DFT results

| compound | space group | case | method | theoretical VBM–CBM gap [eV] |
|---|---|---|---|---|
| BaAg₄Cu₃F₁₂ | #204 | - | r²SCAN | 0.93 |
| LuSbI₆ | #5 | +2% biaxial strain in the (001) plane, other dimensions held | LDA | 2.38 |
| PbInS2Cl | P21/m | - | HSE06 | 2.31 |
| FeCrSe₄ | #12 | - | HSE06 | 0.00 |
| YAgSnSe₃ | #63 | - | HSE06 | 1.45 |
| Rb2WI6 | I4/m | - | HSE06 | 1.05 |
| Fe₃Rh₂ | #139 | - | r²SCAN | 0.00 |
| Ni₃PdSb₃ | #11 | - | r2SCAN+rVV10 | 0.00 |